At the PBEsol level, FeNi2 [Pmmm] shows a unit cell volume (Z = 2) of 63.89 Å³.
According to PBE, CuIrZr2 [Fm-3m] has a unit cell volume of 285.3 Å³ and a number of atoms in the cell of 16.
According to r2SCAN, Fe6LaNi2Sb24Tl [R-3] has a conventional cell volume (hexagonal axes) of 2298 Å³ and a number of formula units Z of 3.
At the r2SCAN level, zavaritskite (bismuth oxyfluoride) [P4/nmm] shows a volume of the conventional unit cell of 87.00 Å³ and a number of atoms in the cell of 6.
At the r2SCAN+D4 level, Ca5N2SeS [Cm] shows a cell volume V of 379.1 Å³ and a number of formula units Z of 2.
According to PBEsol, chalcopyrite silver aluminum selenide has a unit-cell volume of 385.0 Å³ and a number of formula units Z of 4.
At the HSE06 level, ZnGe2(NH3)2(CH3)2SeS3 [P1] shows a cell volume of 908.0 Å³ and a number of atoms in the cell of 46.
According to LAK, Ca3Po4Sr [Pm-3m] has a cell volume V of 303.1 Å³ and a number of formula units Z of 1.
According to revPBE, BGaP2 [P3m1] has a unit cell volume of 66.24 Å³, a number of formula units Z of 1 and a volume per atom of 16.56 Å³.
According to vdW-DF3-opt1, CuHg2InTe4 [Cm] has a unit cell volume of 519.6 Å³ and a number of atoms in the cell of 16.
At the PET-OMat-S (machine-learned potential) level, AlInN2 [P-4m2] shows a cell volume V of 52.48 Å³ and a number of formula units Z of 1.
At the r2SCAN+U level, CoMg14NiO16 [Pmmm] shows a cell volume V (Z = 1) of 297.6 Å³.
At the r2SCAN level, ClLi7N2 [C2/m] shows a unit cell volume (Z = 4) of 452.8 Å³ and a volume per atom of 11.32 Å³.
At the r2SCAN+rVV10 level, FHNaO4PSn [Pnma] shows a volume of the unit cell of 456.1 Å³ and a number of atoms in the cell of 36.
According to PBEsol, Al2As3Ga2P [Pmm2] has a volume of the unit cell of 176.9 Å³, a number of formula units Z of 1 and a volume per atom of 22.12 Å³.
At the optB86b-vdW level, KTl3Te2SeS [P21] shows a cell volume V of 486.4 Å³, a number of atoms in the cell of 16 and a volume per atom of 30.40 Å³.